Calculated properties

Compound & Space group & Theory & Result \\
\hline
SrZnO2 & Pnma & PBEsol, with HSE06's band energies & τ$_m$ (holes) 5 fs; μ$_p$ along the axis of maximum hole mobility, from full matrix elements 10 cm²/Vs; magnitude of the Seebeck coefficient at a hole concentration of 10¹⁸ cm⁻³ in that model 640 uV/K; hole DOS effective mass from the HSE06 band structure 5.17 m₀; product of the electron mobility and the 3/2 power of the relative DOS effective mass 24 cm²/Vs; p-type weighted mobility μ$_p$(m$_d$*/m$_0$)^(3/2) 48 cm²/Vs \\
tungsten disulphide & R3m & PBEsol, with HSE06's band energies & τ$_m$ (holes) 250 fs; c-axis hole mobility (tetragonal, trigonal or hexagonal crystal) 440 cm²/Vs; μ$_p$ along the axis of maximum hole mobility, from full matrix elements 1000 cm²/Vs; magnitude of the Seebeck coefficient at a hole concentration of 10¹⁸ cm⁻³ in that model 380 uV/K; hole DOS effective mass from the HSE06 band structure 0.53 m₀; ab-plane electron mobility μ$_e$ for tetragonal, trigonal or hexagonal symmetry 1400 cm²/Vs \\